Calculated properties

BEEF-vdW predicts that AlCo2Ge (No. 225) has a density of states within about 0.2 eV of the Fermi level of 0.352 states/eV per atom, a mean Fermi velocity of 5.446 10⁵ m/s, a spin polarisation near the Fermi level of 47.31 %, a shear modulus (Hill average) of 78.88 GPa, a Young's modulus (Hill average) of 204.7 GPa and an elastic constant C11 of 249.7 GPa. r2SCAN+rVV10 gives ScY2Te (No. 38) an interband ε2 (3 eV) of 8.1 and an interband ε2 (5 eV) of 7.5. phonons alone in r2SCAN, at 300 K gives InPd5Te (No. 123) a mean free path of electrons at 300 K in r2SCAN of 8.7 nm. r²SCAN gives Rh3Fr2O4 (No. 69) a field gradient Vzz (Fr) of 14.7 ×10²¹ V/m², a field gradient's asymmetry (Fr) of 0.25, a field gradient Vzz (O) of -2.13 ×10²¹ V/m², a field gradient's asymmetry (O) of 0.03, a quadrupole coupling size (O) of 1.32 MHz and a highest NQR line (O) of 0.396 MHz. r2SCAN+rVV10 predicts that Ag7KBr12 (No. 204) has a formation energy of -0.5 eV per atom. DFT-LDA predicts that Sn7C (No. 215) ([001], [110] shear strain component = +4.5%) has a lowest optical phonon at the zone centre (negative if imaginary) of 45.23 cm⁻¹. PET-MAD-S 1.6 (machine-learned potential) gives AgI3 (No. 166) (remark: without LO-TO splitting) a highest zone-center phonon of 134 cm⁻¹. r²SCAN predicts that AuCuPdTi (No. 119) has a magnetic moment of 0.2 μB per atom. r²SCAN gives Pt2CuCa7O12 (No. 5) a magnetisation of 0.042 T. vdW-DF-cx gives ZnMgO2 (No. 164) (at 20 GPa) a calculated band gap of 2.5 eV. In the lab, Mg0.5Zn0.5O (alloy) shows a band gap of 4.5 eV (film). r²SCAN predicts that Ir2Nb3Ta3 (No. 155) has an interband ε2 (0.5 eV) of 86, an interband ε2 (0.75 eV) of 68, an interband ε2 (1 eV) of 61, an interband ε2 (1.25 eV) of 39, an interband ε2 (1.5 eV) of 41 and an interband ε2 (2 eV) of 38. vdW-DF-C09 gives a (101) film of Mn3N2 (about 11 Å thick, with Cd for the outermost Mn) a magnetic moment of 1.0 μB per atom. r²SCAN predicts that Ga4Zn3Ag4 (No. 47) has a resistivity times mean free path along worst axis of 16.2 ×10⁻¹⁶ Ω m². r²SCAN gives CrKTeO6 (No. 149) an electron effective mass of 44.00 electron masses. r²SCAN predicts that BeP2 (P41212) (at 300 K) has a lattice thermal conductivity of 60 W/(m K), an isotopically pure lattice thermal conductivity of 60 W/(m K), a lattice thermal conductivity in 100 nm grains of 16 W/(m K), a lattice thermal diffusivity of 32 mm²/s, an isochoric heat capacity of 1.86 MJ/(m³ K) and a heat capacity weighted anharmonic linewidth percent of frequency of 0.27. r²SCAN gives Li2USe3 (Cmmm) an electron effective mass of 8.60 electron masses. r²SCAN gives the IrFeZnO6(10-10) surface (No. 163) (terminated by FeO2 (out of FeIrO4), with IrO2 (out of FeIrO4) and Zn2O4 beneath) a tensile surface stress averaged over directions of -0.3 N/m. r²SCAN predicts that Sr3B2O6 (No. 58) has a formation energy of -3.0 eV per atom. r²SCAN predicts that the Mo4N2H(10-11) surface (No. 164) has a surface energy of 2.9 J/m². r2SCAN+rVV10 gives non-crystalline germanium-antimony-selenium (23 at.% Ge, 18 at.% Sb and 59 at.% Se) (remark: a learned potential made the glass) a harmonic heat capacity (100 K) of 0.211 J/(g K), a harmonic heat capacity (150 K) of 0.247 J/(g K), a harmonic heat capacity (200 K) of 0.265 J/(g K), a harmonic heat capacity (250 K) of 0.274 J/(g K), a harmonic heat capacity (300 K) of 0.280 J/(g K) and a harmonic heat capacity (400 K) of 0.285 J/(g K). rev-vdW-DF2 gives As2OSe2 (No. 12) an electron effective mass of 0.32 electron masses. r²SCAN gives Al2Ta3Si4 (No. 5) a states at Fermi level with spin-orbit coupling of 0.16 per eV per atom and a cohesive energy with spin-orbit coupling of 5.78 eV/atom. r²SCAN gives a neutral vacancy on the bismuth sublattice in CuBi2O4 (No. 130) (Bi-rich growth conditions) a unrelaxed formation energy of 6.42 eV and a change of net moment of 1 μB. r2SCAN with HSE06 band edges predicts that interstitial H in AgInS2 (Pna21) has a transition level above valence band (+1/0) of 1.58 eV and a transition level below conduction band (+1/0) of 0.02 eV. r²SCAN predicts that Sn2Ru2CaB (No. 123) has an absorption of a small sphere in water (400 to 700 nm) of 13 μm²/μm³ and an absorption of a small sphere in water (700 to 1350 nm) of 6.0 μm²/μm³. r²SCAN predicts that TlLaSe2 (No. 194) has a volume of 32 Å³ per atom. r2SCAN+rVV10 gives Au (111) on top of PbO (001) (remark: this method failed a lab check: a work of adhesion's change between two substrates) a work of separation of 0.66 J/m², a work of adhesion (at most twice the metal's surface energy) of 0.66 J/m² and a contact angle of 117 degrees. r2SCAN+D3(BJ) predicts that Sn3SeS5 (R3) (-0.75% uniaxial strain along [11-20]) has a lowest optical phonon at the zone centre (negative if imaginary) of 73.34 cm⁻¹. HSE gives ZnCu2Ni (No. 225) a lowest optical phonon at the zone centre (negative if imaginary) of 166.8 cm⁻¹. HSE gives Sc3Pt4Ba8O18 (No. 221) a calculated band gap of 0.0 eV. HSE06 + SOC gives p-type transport in MgB7 (No. 74) a Seebeck coefficient at 600 K (doping 1e+18 per cm³) of 706 μV/K, a Seebeck coefficient at 600 K (doping 1e+19 per cm³) of 508 μV/K, a Seebeck coefficient at 600 K (doping 1e+20 per cm³) of 311 μV/K and a Seebeck coefficient at 600 K (doping 1e+21 per cm³) of 124 μV/K. r²SCAN gives InZnScLu (No. 139) a density of 7.739 g/cm³, a mean distance to the nearest neighbour of 2.983 Å, a lattice constant a of 4.921 Å, a lattice constant c of 14.18 Å, a mean distance from Sc to its 13 nearest neighbours of 3.188 Å and a mean distance from Lu to its 13 nearest neighbours of 3.190 Å.